DFT results

LiZn2AlS4 [No. 31], phosphorus-on-sulfur substitution (P_S) by the study of a defect (r²SCAN, along one configuration coordinate) → room-temperature width of the acceptor's emission band 0.45 eV, defect's Huang-Rhys factor 17.2